First-principles data

crystal; space group; system; functional; remark; result
rock-salt PbSe; Fm-3m; -; HSE06 + spin-orbit coupling; -; "undoped electrical conductivity over relaxation time at 300 K 0.077 ×10¹⁸ per Ω m s; undoped electrical conductivity over relaxation time at 600 K 0.81 ×10¹⁸ per Ω m s; undoped electrical conductivity over relaxation time at 900 K 2.4 ×10¹⁸ per Ω m s"
SrRh2As2; I4/mmm; -; PBEsol; -; B_0 86 GPa
Bi1 In1 Se3; No. 36; -; r2SCAN+rVV10; without LO-TO splitting; maximum zone-center phonon frequency (no LO-TO splitting) 203 1/cm
Ca1 F8 Sb2; No. 12; (20-1) surface plane, outermost layer F, subsurface F and 2 F; r2SCAN+rVV10; -; calculated E_g(surface) 4.97 eV
C1 Mo2 Sn1; No. 187; -; HSE06; without LO-TO splitting; maximum zone-center phonon frequency (no LO-TO splitting) 597 1/cm
ScHfCo2; P4/mmm; -; r2SCAN; -; "shear elastic modulus 79.8 GPa; modulus of elasticity 198 GPa; ν 0.24; density 9.02 g/cm^3; bulk modulus B 128 GPa; universal anisotropy index A^U 0.03"
BaFeC; P4/nmm; -; r2SCAN + spin-orbit coupling; -; "Fe orbital magnetic moment (spin quantization axis along c) 0.019 μB; orbital moment per Fe atom (M ∥ a) 0.045 μB"
cubic antiperovskite Na3OCl; -; (110) surface plane, outermost layer half a plane of Na, subsurface NaOCl, from the bulk band edges; HSE06; -; surface electron affinity 0.2 eV
Te86In14 glass; -; -; r2SCAN+rVV10; a learned potential made the glass; "phonon heat capacity C_v(500 K) in the harmonic approximation 0.197 J g⁻¹ K⁻¹; phonon heat capacity C_v(600 K) in the harmonic approximation 0.197 J g⁻¹ K⁻¹"
TbTaO4; P2/c; electrons; r2SCAN + spin-orbit coupling; -; "thermopower S with 1e+18 carriers/cm³ at 900 K -770 μV K⁻¹; thermopower S with 1e+19 carriers/cm³ at 900 K -571 μV K⁻¹; thermopower S with 1e+20 carriers/cm³ at 900 K -374 μV K⁻¹; thermopower S with 1e+21 carriers/cm³ at 900 K -184 μV K⁻¹"
Au1 K1 S1; No. 63; positive charge carriers (holes); r2SCAN + spin-orbit coupling; -; "thermopower S with 1e+18 carriers/cm³ at 300 K 536 μV K⁻¹; thermopower S with 1e+19 carriers/cm³ at 300 K 342 μV K⁻¹; thermopower S with 1e+20 carriers/cm³ at 300 K 178 μV K⁻¹; thermopower S with 1e+21 carriers/cm³ at 300 K 86 μV K⁻¹"
As1 In2 O8 W1; No. 65; cell parameters taken from WIn2SbO8; PET-MAD-S 1.6 (machine-learned potential); without LO-TO splitting; maximum zone-center phonon frequency (no LO-TO splitting) 800 1/cm
Hf1 Mn1 Rh1 Ru1; No. 216; -; r2SCAN + spin-orbit coupling; -; Hf orbital moment for magnetization along [1 −1 1] -0.002 μB
Ba1 O6 Pd1 Te1; No. 149; -; r2SCAN; -; "dω/dP of the highest-frequency phonon 5.1 cm-1/GPa; Grüneisen constant of the highest-frequency vibration 0.73; minimum mode Grüneisen parameter γ_min (ω ≥ 50 cm-1) -0.21; B 96 GPa"
Ni2 Se3 Sn1; No. 166; -; r2SCAN+rVV10; -; "unscreened Drude plasma energy 3.60 eV; lowest of the three principal unscreened plasma energies 3.49 eV; energy of the lowest-lying plasmon 19.17 eV; quasi-static Q_LSPR (−ε_1/ε_2) at 633 nm 0.16; opaque-surface solar absorptance α_sol 42 %; visible light transmission (VLT) through a 10 nm film 23 %"
Hg2 O4 W1; No. 15; -; HSE06; -; "calculated lowest direct bandgap 2.95 eV; calculated E_g (with SOC) 2.79 eV; calculated SOC-corrected minimum direct gap 2.92 eV"